Computed values

Ca2WO5 (space group C2); r2SCAN; centre of the most intense infrared absorption band: 630 1/cm; infrared intensity I_IR of the strongest IR-active phonon: 1528 km/mol; infrared intensity sum: 7019 km/mol; largest ω_LO among the polar modes: 864 1/cm
PtCrTaO6 (space group P42nm); PBEsol+U; centre of the most intense infrared absorption band: 642 1/cm; infrared intensity I_IR of the strongest IR-active phonon: 2203 km/mol; infrared intensity sum: 8984 km/mol; largest ω_LO among the polar modes: 819 1/cm
AgCuSc2O4 (space group P-6m2); r2SCAN; centre of the most intense infrared absorption band: 349 1/cm; infrared intensity I_IR of the strongest IR-active phonon: 4267 km/mol; infrared intensity sum: 6256 km/mol; largest ω_LO among the polar modes: 746 1/cm
BaYCuTe2Se (space group Cmcm); r²SCAN+rVV10 and r²SCAN; centre of the most intense infrared absorption band: 142 1/cm; infrared intensity I_IR of the strongest IR-active phonon: 364 km/mol; infrared intensity sum: 1211 km/mol; largest ω_LO among the polar modes: 214 1/cm
Zr3Pd4Bi2Sb2 (space group I-42m); r2SCAN; centre of the most intense infrared absorption band: 190 1/cm; infrared intensity I_IR of the strongest IR-active phonon: 515 km/mol; infrared intensity sum: 1582 km/mol; largest ω_LO among the polar modes: 213 1/cm
Zn4Se3S (space group P-43m); r2SCAN; centre of the most intense infrared absorption band: 210 1/cm; infrared intensity I_IR of the strongest IR-active phonon: 663 km/mol; infrared intensity sum: 1635 km/mol; largest ω_LO among the polar modes: 305 1/cm
RbCO2N4 (space group C2/c); r2SCAN; centre of the most intense infrared absorption band: 1285 1/cm; infrared intensity I_IR of the strongest IR-active phonon: 2357 km/mol; infrared intensity sum: 4740 km/mol; largest ω_LO among the polar modes: 1470 1/cm
rhombohedral CoZrF6 (space group R-3); r²SCAN+U and HSE06; centre of the most intense infrared absorption band: 500 1/cm; infrared intensity I_IR of the strongest IR-active phonon: 1450 km/mol; infrared intensity sum: 2946 km/mol; largest ω_LO among the polar modes: 644 1/cm
Sr2Cr2OSe2F2 (space group I4/mmm); r²SCAN+U and HSE06; centre of the most intense infrared absorption band: 467 1/cm; infrared intensity I_IR of the strongest IR-active phonon: 1493 km/mol; infrared intensity sum: 3529 km/mol; largest ω_LO among the polar modes: 523 1/cm
BaCl2 (space group P-62m); r²SCAN+rVV10 and r²SCAN; centre of the most intense infrared absorption band: 135 1/cm; infrared intensity I_IR of the strongest IR-active phonon: 104 km/mol; infrared intensity sum: 442 km/mol; largest ω_LO among the polar modes: 231 1/cm
Bi14O16(SeO4)5 (space group C2); r2SCAN; centre of the most intense infrared absorption band: 869 1/cm; infrared intensity I_IR of the strongest IR-active phonon: 3444 km/mol; infrared intensity sum: 47893 km/mol; largest ω_LO among the polar modes: 910 1/cm
MgZrN2 (space group R-3m); r2SCAN; centre of the most intense infrared absorption band: 291 1/cm; infrared intensity I_IR of the strongest IR-active phonon: 4768 km/mol; infrared intensity sum: 7671 km/mol; largest ω_LO among the polar modes: 676 1/cm